Nb3O24P6V (P1) was studied in r2SCAN+U, where its total magnetic moment per atom equals 0.06 μ_B/atom. Within r²SCAN, YPd8In2 (C2/m) is found to have an unscreened plasma energy of the conduction electrons of 4.01 eV, a smallest principal value of unscreened ħω_p of 3.69 eV, a localized surface plasmon resonance quality factor −ε1/ε2 at 633 nm of 0.26, a solar absorptance αs (opaque) of 38 %, a daylight transmittance of a 10 nm film of 27 % and a width of the hyperbolic frequency range of 0.00 eV. A vacancy on the Si sublattice in Ag2MgS4Si (I-4) was studied in r2SCAN with HSE06 band edges (remark: further charges may be stable), where its unpaired electron count at charge +2 equals 0.00, its unpaired electron count at charge +1 equals 1, its unpaired electron count at charge 0 equals 0.00, its unpaired electron count at charge -2 equals 0.00, its unpaired electron count at charge -3 equals 1 and its unpaired electron count at charge -4 equals 0.00. Within HSE06, OSnSrTe (Pnma) is found to have an ε∞ of 8.67, an optical refractive index of 2.95, an optical birefringence of 0.922, a below-bandgap Fresnel reflectance of 0.243 and an electronic contribution to the polarizability of 17.7 Å³ per formula unit. Within r²SCAN, chromium manganese antimonide (CrMnSb2) (P-3m1) is found to have a shear modulus of elasticity of 36.8 GPa, an elastic modulus of 93.2 GPa, a lateral contraction ratio ν of 0.26, a mass density of 6.71 g/cc, a K of 66.0 GPa and an elastic anisotropy (universal index) of 0.49. Within PET-MAD-S 1.6+D3(BJ) (machine-learned potential), ordered CdSe0.25S0.25Te0.5 (Aem2) is found to have a G_VRH of 13.97 GPa, a Hill Young's modulus EH of 38.08 GPa, an isotropic Poisson ratio (VRH) of 0.363, a speed of sound (longitudinal, polycrystalline) of 3.413 km s⁻¹, a speed of sound (shear waves, polycrystal) of 1.582 km s⁻¹ and a Debye temperature from elastic constants of 170.1 K. Re at the vanadium position in B-O5V2 (C2/c) (1 out of 8) was studied in PBEsol+DMFT, where its largest screened d-shell local moment in the paramagnetic phase equals 0.772 Bohr magnetons and its largest instantaneous d-shell magnetic moment equals 1.595 Bohr magnetons. Within r2SCAN+rVV10, the C15 ZrW2(100)/hexagonal GaN(11-20) interface is found to have a shortest film–substrate distance of 2.02 Å and an interface dipole barrier of -0.00466 eV.